r²SCAN gives PtBi2O4 (#130) a net magnetic moment per formula unit of 0.00 μB.

r²SCAN gives MnCuKTe2 (#119) a magnetic moment per formula unit of 0.00 μB.

HSE predicts that monoclinic AlGaO3 has a net moment of 0.00 μB per formula unit.

r²SCAN gives Zr5Hf3N8 (#166) a net magnetic moment of 0.00 μB/formula unit.

r²SCAN gives V3GeC (#63) a net magnetic moment per formula unit of 0.00 μB.

r²SCAN gives TiFeRuRh (F-43m) a magnetic moment per formula unit of 4.75 μB.

r²SCAN gives MgS (R3m) a total magnetic moment of 0.00 μB per formula unit.

GGA-PBEsol gives IrLa2MgO6 (#14) (remark: other calculations of this phase find no net moment) a net moment per formula unit of 0.95 μB.

vdW-DF-cx predicts that SnRaSe2 (#8) has a magnetic moment per formula unit of 0.00 μB.

AM05 predicts that FePd3Co2 (#25) (remark: another spin order may be lower) has a net moment of 7.42 μB/formula unit.

r²SCAN predicts that ScGdO3 (#194) (remark: other calculations of this phase find no net moment) has a total spin moment of 7.0 μB per formula unit.

r²SCAN gives Mn3Cu4Si (P-6m2) a total magnetic moment of 0.00 μB/formula unit.